Calculated properties

DFT-r2SCAN run on tetragonal CrMo₄Ta₅ (space group No. 123) finished: cell volume (10 atoms) = 163.2 Å³
DFT-r2SCAN run on trigonal Cu₂LiP₂Th (space group No. 164) finished: cell volume = 96.54 Å³, number of atoms in the cell = 6, volume per atom = 16.09 Å³
DFT-r2SCAN run on orthorhombic K₂Ni₃S₄ (space group No. 70) finished: cell volume (72 atoms) = 1494 Å³
DFT-PBE run on tetragonal O₂V (space group No. 141) finished: cell volume = 131.8 Å³, number of formula units Z = 4
DFT-HSE06 run on monoclinic Hf₂O₆Ti (space group No. 14) finished: cell volume = 398.5 Å³, number of atoms in the cell = 36
r2SCAN+U run on hexagonal F₂FeNaO (space group No. 194) finished: cell volume = 121.3 Å³, number of atoms in the cell = 10, volume per atom = 12.13 Å³
DFT-PBE run on stannite Cu₂GeS₄Zn (space group No. 121) finished: cell volume = 308.2 Å³, number of atoms in the cell = 16, volume per atom = 19.26 Å³
DFT-r2SCAN run on RbNaPdH2 (space group I4mm) finished: cell volume (Z = 2) = 203.2 Å³, volume per atom = 20.32 Å³
SevenNet-0 (machine-learned potential) run on monoclinic AlGa₄P₅ (space group No. 8) finished: cell volume = 417.6 Å³, number of atoms in the cell = 20
DFT-r2SCAN run on Y2ScB4N (space group R3m) finished: cell volume (hexagonal axes, 24 atoms) = 286.3 Å³
r2SCAN+rVV10 run on La2PtAu (space group Fm-3m) finished: cell volume = 401.8 Å³, number of formula units Z = 4, volume per atom = 25.11 Å³
SevenNet-l3i5 (machine-learned potential) run on In3GaAl2Sb6 (space group C222) finished: cell volume = 796.2 Å³, number of formula units Z = 2, volume per atom = 33.17 Å³
DFT-r2SCAN run on monoclinic Ca₆Mg₃Zn (space group No. 11) finished: cell volume = 643.0 Å³, number of formula units Z = 2
DFT-r2SCAN run on orthorhombic BiCuTe₂ (space group No. 62) finished: cell volume (16 atoms) = 487.2 Å³
DFT-r2SCAN run on tetragonal AgCl₄Cu₃ (space group No. 121) finished: cell volume = 333.8 Å³, number of formula units Z = 2
DFT-HSE06 run on trigonal BeMnSeTe (space group No. 156) finished: cell volume = 290.8 Å³, number of atoms in the cell = 12
DFT-r2SCAN run on trigonal AlLaO₃ (space group No. 156) finished: cell volume (5 atoms) = 67.70 Å³, volume per atom = 13.54 Å³
MACE-MPA-0 (machine-learned potential) run on Cs4RbAgO2Te (space group P4/mmm) finished: cell volume (Z = 1) = 349.9 Å³
HSE06+D3 run on zincochromite (Cr₂O₄Zn) finished: cell volume (56 atoms) = 565.0 Å³, volume per atom = 10.09 Å³
DFT (LDA) run on trigonal BS (space group No. 164) finished: cell volume (4 atoms) = 54.06 Å³
DFT-r2SCAN run on tetragonal As₂InO₈Y (space group No. 119) finished: cell volume = 303.1 Å³, number of atoms in the cell = 24, volume per atom = 12.63 Å³
PET-OMat-S (machine-learned potential) run on stannite CuInSe₄Zn₂ finished: cell volume = 391.7 Å³, number of atoms in the cell = 16
PET-MAD-S 1.6+D3(BJ) (machine-learned potential) run on tetragonal CaF₄Mg (space group No. 109) finished: cell volume (Z = 4) = 314.6 Å³
DFT-r2SCAN run on HfPbGe2O8 (space group C2/m) finished: cell volume (Z = 2) = 270.1 Å³, volume per atom = 11.26 Å³